Computed values

[r2SCAN+U+rVV10] C3H8MnN2O6 in #33: electron mass (along a) = 4.3 m_e, electron mass (along b) = 7.2 m_e, electron mass (along c) = 15 m_e
[r2SCAN+rVV10] Sb2TeS2 in R-3m: electron mass (in the ab plane) = 0.14 m_e, electron mass (along c) = 0.54 m_e
[r2SCAN+rVV10] RbCdCl3 (rubidium cadmium trichloride) in #62: electron mass (along b) = 0.39 m_e, electron mass (along c) = 0.47 m_e, electron mass (along a) = 0.50 m_e
[r2SCAN+rVV10] C14H18ClNO3 in P-1: electron mass (at 4° from b) = 6.5 m_e, electron mass (at 8° from c) = 9.8 m_e
[r2SCAN+rVV10] Cs3RbAu2Bi2 in #6: electron mass (along [10−1]) = 0.35 m_e, electron mass (across that direction) = 0.29 m_e
[r2SCAN+rVV10] Rb3CuMg2Br9 in #12: electron mass (along b) = 0.92 m_e, electron mass (along c) = 1.7 m_e, electron mass (along a) = 22 m_e
[DFT (r2SCAN)] Ag2Cr3TaS8 in #10: electron mass (along b) = 0.41 m_e, electron mass (at 21° from [101]) = 2.3 m_e, electron mass (at 22° from a) = 5.9 m_e
[r2SCAN+rVV10] KTl3In2I6 in #12: electron mass (at 16° from c) = 0.33 m_e, electron mass (along b) = 0.37 m_e, electron mass (at 16° from the normal to the bc plane) = 0.40 m_e
[r2SCAN+rVV10] RbHoCdBr6 in #163: electron mass (in the ab plane) = 0.62 m_e, electron mass (along c) = 4.2 m_e
[r2SCAN+rVV10] La2AgInSe5 in #36: electron mass (along a) = 0.26 m_e, electron mass (along c) = 0.36 m_e, electron mass (along b) = 0.50 m_e
[DFT (r2SCAN)] Na2AgRhF8 in #65: electron mass (along b) = 31 m_e, electron mass (along a) = 34 m_e
[r2SCAN+rVV10] CsCl2F in #123: electron mass (in the ab plane) = 5.4 m_e, electron mass (along c) = 0.20 m_e
[r2SCAN+rVV10] Ca(NH3BH3)2(BH4)2 in #41: electron mass (along a) = 0.77 m_e, electron mass (along c) = 0.97 m_e, electron mass (along b) = 29 m_e
[r2SCAN+rVV10] RbAuZrS3 in P21/m: electron mass (along b) = 0.64 m_e, electron mass (along [101]) = 0.92 m_e, electron mass (at 6° from [10−1]) = 28 m_e
[r2SCAN+rVV10] Rb3YSc2Se6 in C2/m: electron mass (along b) = 0.58 m_e, electron mass (at 3° from a) = 0.60 m_e, electron mass (at 3° from the normal to the ab plane) = 0.94 m_e
[DFT (r2SCAN)] Cu2CdSnSe2S2 in #42: electron mass (along c) = 0.079 m_e, electron mass (along a) = 0.097 m_e, electron mass (along b) = 0.11 m_e
[DFT (r2SCAN)] BiGaO3 in Cm: electron mass (at 2° from the normal to the ab plane) = 0.44 m_e, electron mass (across that direction) = 0.38 m_e
[r2SCAN+rVV10] TaIrSe4 in #31: electron mass (along a) = 0.35 m_e, electron mass (along b) = 5.3 m_e, electron mass (along c) = 17 m_e
[r2SCAN+rVV10] BaGa2Te4 in #125: electron mass (in the ab plane) = 0.25 m_e, electron mass (along c) = 0.24 m_e
[DFT (r2SCAN)] Na2Pu2O7 in C2/m: electron mass (along c) = 1.6 m_e, electron mass (along b) = 3.0 m_e
[DFT (r2SCAN)] NbSbO4 in #2: electron mass (at 6° from the normal to the bc plane) = 1.4 m_e, electron mass (at 6° from b) = 9.3 m_e, electron mass (normal to the ab plane) = 38 m_e
[DFT (r2SCAN)] K2Ga2O(PO4)2 in P-1: electron mass (at 6° from b) = 0.46 m_e, electron mass (at 20° from the normal to the bc plane) = 0.53 m_e, electron mass (at 3° from the normal to the ab plane) = 0.63 m_e
[DFT (r2SCAN)] ZnSbF7 in #74: electron mass (along a) = 0.67 m_e, electron mass (along b) = 0.69 m_e, electron mass (along c) = 0.91 m_e
[DFT (r2SCAN)] NASICON-type NaSn2(PO4)3 in #167: electron mass (in the ab plane) = 0.47 m_e, electron mass (along c) = 0.50 m_e
[r2SCAN+rVV10] Rb2NaRhBr6 in #164: electron mass (in the ab plane) = 0.78 m_e, electron mass (along c) = 12 m_e
[r2SCAN+rVV10] molybdenite (molybdenum(IV) sulfide) in #194: electron mass (in the ab plane) = 0.53 m_e, electron mass (along c) = 3.5 m_e [expt.: MoS2 (P63/mmc): electron mass 0.85 m_e (approximate, electron-doped surface layer, density of order 1e13 cm-2, ARPES)]
[r2SCAN+U+rVV10] TlCrSn2Cl8 in #2: electron mass (at 5° from [101]) = 1.4 m_e, electron mass (at 2° from the normal to the ac plane) = 7.9 m_e, electron mass (at 10° from [10−1]) = 12 m_e
[r2SCAN+rVV10] Tl2CuCl2F2 in Cmce: electron mass (along a) = 7.6 m_e, electron mass (along b) = 13 m_e, electron mass (along c) = 13 m_e
[DFT (r2SCAN)] Y2ScAlS6 in #146: electron mass (in the ab plane) = 1.2 m_e, electron mass (along c) = 1.5 m_e
[r2SCAN+rVV10] RbPbPmCl6 in P-31c: electron mass (in the ab plane) = 8.3 m_e, electron mass (along c) = 7.8 m_e
[DFT (r2SCAN)] Rb2NaAl3F12 in R-3m: electron mass (in the ab plane) = 0.54 m_e, electron mass (along c) = 0.56 m_e
[r2SCAN+U+rVV10] TiBr2 in P63mc: electron mass (in the ab plane) = 3.0 m_e, electron mass (along c) = 20 m_e